Compound, Symmetry, Theory, Remark, Magnetic moment [μB per formula unit]
thorium titanate, #12, PBE, -, 0.00
CsPd2F5, #74, r2SCAN, -, 0.00
Li2MgMn3O8, #166, HSEsol, other calculations of this phase find no net moment, 9.00
MnCuGa2, #123, PBEsol, -, 2.4
Ru2Ir3, #166, r2SCAN, -, 0.00
Ag2GaBS4, I-4, HSE06, -, 0.00
HfAl3, P4/mmm, r2SCAN, -, 0.00
MnPtF6, #148, HSE06, -, 0.00
SrSn2GeSe4, #6, r²SCAN+rVV10, -, 0.00
β-gold monoselenide, -, rev-vdW-DF2, -, 0.00
Tl2TiO3, #2, r²SCAN+rVV10, -, 0.00
InAlTe3, #9, HSEsol, -, 0.00